DFT results

orthorhombic H4Li3Rh [Cmcm], electrons in the conduction band / HSE06 with spin–orbit coupling / maximum PF/τ at 300 K 12 ×10¹⁰ W/(m K² s) / maximum PF/τ at 600 K 41 ×10¹⁰ W/(m K² s) / maximum PF/τ at 900 K 75 ×10¹⁰ W/(m K² s)
tetragonal BaCd2Ge2 [I4/mmm], p-type transport / r²SCAN with spin–orbit coupling (remark: The undoped crystal's own electrons and holes change the coefficient by 10 μV/K or more up to 10²¹ per cm³ at 300 K, up to 10²¹ at 600 K and up to 10²¹ at 900 K, and the second set's often at heavier doping and lower temperature too. Those values, of which some even have their sign reversed, hang on the overlap, and on giving electrons and holes the same relaxation time. r2SCAN can close a real gap) / maximum PF/τ at 300 K 1.9 ×10¹⁰ W/(m K² s) / maximum PF/τ at 600 K 2.2 ×10¹⁰ W/(m K² s) / maximum PF/τ at 900 K 1.4 ×10¹⁰ W/(m K² s)
triclinic O10Sn4Ti [P-1], p-type transport / r²SCAN with spin–orbit coupling / maximum PF/τ at 300 K 4.2 ×10¹⁰ W/(m K² s) / maximum PF/τ at 600 K 11 ×10¹⁰ W/(m K² s) / maximum PF/τ at 900 K 16 ×10¹⁰ W/(m K² s)
orthorhombic Cs2P3 [Fmmm], electrons in the conduction band / HSE06 with spin–orbit coupling / maximum PF/τ at 300 K 8.9 ×10¹⁰ W/(m K² s) / maximum PF/τ at 600 K 21 ×10¹⁰ W/(m K² s) / maximum PF/τ at 900 K 28 ×10¹⁰ W/(m K² s)
cubic cesium lead chloride, electrons in the conduction band / r²SCAN with spin–orbit coupling / maximum PF/τ at 900 K with a Seebeck coefficient of at least 100 μV/K in magnitude 9.5 ×10¹⁰ W/(m K² s)
monoclinic BiHO6Se2 [Cc], p-type transport / HSE06 with spin–orbit coupling / maximum PF/τ at 300 K 9.6 ×10¹⁰ W/(m K² s) / maximum PF/τ at 600 K 12 ×10¹⁰ W/(m K² s) / maximum PF/τ at 900 K 13 ×10¹⁰ W/(m K² s)
orthorhombic Mg2O5W [Cmcm], electrons in the conduction band / r²SCAN with spin–orbit coupling / maximum PF/τ at 300 K 5.4 ×10¹⁰ W/(m K² s) / maximum PF/τ at 600 K 12 ×10¹⁰ W/(m K² s) / maximum PF/τ at 900 K 20 ×10¹⁰ W/(m K² s)
Ga2Se2S [Cc], electrons / r²SCAN with spin–orbit coupling / maximum PF/τ at 300 K 1.9 ×10¹⁰ W/(m K² s) / maximum PF/τ at 600 K 11 ×10¹⁰ W/(m K² s) / maximum PF/τ at 900 K 27 ×10¹⁰ W/(m K² s)
monoclinic O12SnV4 [C2], electrons in the conduction band / HSE06 with spin–orbit coupling (remark: The electrons are so heavy that they may hop rather than move in bands, which the calculation assumes) / maximum PF/τ at 300 K 8.8 ×10¹⁰ W/(m K² s) / maximum PF/τ at 600 K 9.5 ×10¹⁰ W/(m K² s) / maximum PF/τ at 900 K 10 ×10¹⁰ W/(m K² s)
monoclinic BiF8Ta [P21/m], p-type transport / r²SCAN with spin–orbit coupling (remark: The holes are so heavy that they may hop rather than move in bands, which the calculation assumes) / maximum PF/τ at 300 K 9.6 ×10¹⁰ W/(m K² s) / maximum PF/τ at 600 K 18 ×10¹⁰ W/(m K² s) / maximum PF/τ at 900 K 22 ×10¹⁰ W/(m K² s)
Li2CdSn [F-43m], holes / r²SCAN with spin–orbit coupling (remark: The undoped crystal's own electrons and holes change the coefficient by 10 μV/K or more up to 10²⁰ per cm³ at 300 K, up to 10²⁰ at 600 K and up to 10²⁰ at 900 K, and the second set's often at heavier doping and lower temperature too. Those values hang on the overlap, and on giving electrons and holes the same relaxation time. r2SCAN can close a real gap. HSE06 gives these bands no gap) / maximum PF/τ at 300 K 7.3 ×10¹⁰ W/(m K² s) / maximum PF/τ at 600 K 22 ×10¹⁰ W/(m K² s) / maximum PF/τ at 900 K 40 ×10¹⁰ W/(m K² s)
cubic BHfRh3 [Pm-3m], electrons in the conduction band / r²SCAN with spin–orbit coupling (remark: The undoped crystal's own electrons and holes change the coefficient by 10 μV/K or more up to 10¹⁹ per cm³ at 300 K, up to 10²⁰ at 600 K and up to 10²⁰ at 900 K, and the second set's often at heavier doping and lower temperature too. Those values hang on the gap, and on giving electrons and holes the same relaxation time. r2SCAN usually makes a gap too narrow. HSE06 gives these bands a gap of 0.11 eV) / maximum PF/τ at 300 K 3.5 ×10¹⁰ W/(m K² s) / maximum PF/τ at 600 K 12 ×10¹⁰ W/(m K² s) / maximum PF/τ at 900 K 22 ×10¹⁰ W/(m K² s)
Ag2MgGeS4 [I-4], electrons / HSE06 with spin–orbit coupling / maximum PF/τ at 300 K 1.9 ×10¹⁰ W/(m K² s) / maximum PF/τ at 600 K 5.2 ×10¹⁰ W/(m K² s) / maximum PF/τ at 900 K 13 ×10¹⁰ W/(m K² s)
Ba2SrTi2O7 [I4/mmm], holes / r²SCAN with spin–orbit coupling / maximum PF/τ at 300 K 22 ×10¹⁰ W/(m K² s) / maximum PF/τ at 600 K 38 ×10¹⁰ W/(m K² s) / maximum PF/τ at 900 K 49 ×10¹⁰ W/(m K² s)
Sr2ZnSbN [P21/m], holes / HSE06 with spin–orbit coupling / maximum PF/τ at 300 K with a Seebeck coefficient of at least 100 μV/K in magnitude 5.6 ×10¹⁰ W/(m K² s)
trigonal AlBaHSi [P3m1], electrons in the conduction band / r²SCAN with spin–orbit coupling (remark: The undoped crystal's own electrons and holes change the coefficient by 10 μV/K or more up to 10¹⁸ per cm³ at 900 K, and the second set's often at heavier doping and lower temperature too. Those values hang on the gap, and on giving electrons and holes the same relaxation time. r2SCAN usually makes a gap too narrow. HSE06 gives these bands a gap of 1.18 eV) / maximum PF/τ at 300 K 18 ×10¹⁰ W/(m K² s) / maximum PF/τ at 600 K 42 ×10¹⁰ W/(m K² s) / maximum PF/τ at 900 K 70 ×10¹⁰ W/(m K² s)
Ba2OBr2 [Ibam], holes / r²SCAN with spin–orbit coupling / maximum PF/τ at 300 K 9.1 ×10¹⁰ W/(m K² s) / maximum PF/τ at 600 K 14 ×10¹⁰ W/(m K² s) / maximum PF/τ at 900 K 14 ×10¹⁰ W/(m K² s)
cubic thorium(IV) phosphide (Th3P4) [I-43d], electrons in the conduction band / HSE06 with spin–orbit coupling / maximum PF/τ at 300 K 4.2 ×10¹⁰ W/(m K² s) / maximum PF/τ at 600 K 11 ×10¹⁰ W/(m K² s) / maximum PF/τ at 900 K 24 ×10¹⁰ W/(m K² s)
Mg2Cd3Se5 [I-4m2], electrons / r²SCAN with spin–orbit coupling / maximum PF/τ at 300 K 1.6 ×10¹⁰ W/(m K² s) / maximum PF/τ at 600 K 4.3 ×10¹⁰ W/(m K² s) / maximum PF/τ at 900 K 7.6 ×10¹⁰ W/(m K² s)
orthorhombic MgO6Pd2Pt [Cmmm], p-type transport / HSE06 with spin–orbit coupling / maximum PF/τ at 300 K 21 ×10¹⁰ W/(m K² s) / maximum PF/τ at 600 K 45 ×10¹⁰ W/(m K² s) / maximum PF/τ at 900 K 60 ×10¹⁰ W/(m K² s)
trigonal magnesium orthosilicate (Mg2SiO4) [P-3m1], p-type transport / r²SCAN with spin–orbit coupling / maximum PF/τ at 300 K 6.9 ×10¹⁰ W/(m K² s) / maximum PF/τ at 600 K 12 ×10¹⁰ W/(m K² s) / maximum PF/τ at 900 K 14 ×10¹⁰ W/(m K² s)
Sc6TeO12 [R-3], holes / r²SCAN with spin–orbit coupling / maximum PF/τ at 300 K 19 ×10¹⁰ W/(m K² s) / maximum PF/τ at 600 K 24 ×10¹⁰ W/(m K² s) / maximum PF/τ at 900 K 26 ×10¹⁰ W/(m K² s)
beta-B2HfO5, electrons in the conduction band / HSE06 with spin–orbit coupling / maximum PF/τ at 600 K 17 ×10¹⁰ W/(m K² s) / maximum PF/τ at 900 K 24 ×10¹⁰ W/(m K² s)
Ba2SrHf2O7 [I4/mmm], holes / HSE06 with spin–orbit coupling / maximum PF/τ at 300 K 25 ×10¹⁰ W/(m K² s) / maximum PF/τ at 600 K 38 ×10¹⁰ W/(m K² s) / maximum PF/τ at 900 K 44 ×10¹⁰ W/(m K² s)